First-principles data

Formula; Space group; Functional; Remark; Net magnetic moment [μB/formula unit]
monoclinic Rb₄RhO₄; C2/m; DFT-LDA; doubtful: the run may have ended in a false, metastable or unconverged electronic or spin state; 0.12
monoclinic CuNiO₂; C2/m; r²SCAN+U; -; 0.00
orthorhombic Ta₅W₅Au₄; Cmmm; r2SCAN meta-GGA; -; 0.00
rhombohedral NaAgHg₂F₆; R3; r²SCAN+rVV10; -; 0.00
monoclinic GeSeS; P2₁/c; r²SCANh; -; 0.00
rhombohedral BaCo₂AsPO₈; R3; DFT-LDA; another spin order may be lower; 6.00
VBr3; Fddd; r²SCAN+U+rVV10; -; 0.00
monoclinic Mg₅Ga₃; C2/m; r2SCAN meta-GGA; -; 0.00
hexagonal Ba₅Ta₄O₁₅; P6₃mc; HSE06 hybrid DFT; -; 0.00
tetragonal VCoPd₅Te₂; I4mm; r2SCAN meta-GGA; -; 0.02
CoCu7; P21/m; r2SCAN meta-GGA; another spin order may be lower; 1.88
tetragonal VOsPt₂; P4/mmm; rev-vdW-DF2+SOC; -; 0.29
tetragonal MnCo₅; P4/mmm; DFT (PBEsol); doubtful; 5.52
monoclinic Cs₄Hg₃Cd₃Te₆S₂; C2; r2SCAN meta-GGA; -; 0.00
KCr4F13; I-4; r2SCAN meta-GGA; -; 0.00
tetragonal VMoNi₁₄; P4/mmm; r2SCAN meta-GGA; -; 0.00
orthorhombic Ba₆Ti₅S₁₅F; C222₁; r2SCAN meta-GGA; -; 0.00
monoclinic CoNi₂Rh₃Al₆; Pm; DFT (PBEsol); -; 0.17
tetragonal Na₄Cu₆Cd₂As₄S₁₃; I4̄2m; HSE06 hybrid DFT; -; 0.00
Pt2CoCu9; P4/mmm; DFT (PBEsol); another spin order may be lower; 1.53
cubic ScReNi₄; F4̄3m; DFT (PBEsol); another spin order may be lower; 2.28
tetragonal VFe₄Zn₃C; P4/mmm; DFT (PBE); -; 0.00
cubic Cu₂Mn₃Se₄; P4̄3m; r2SCAN meta-GGA; -; 0.00
triclinic Co₃AuO₆; P1̄; r²SCAN+U; -; 0.00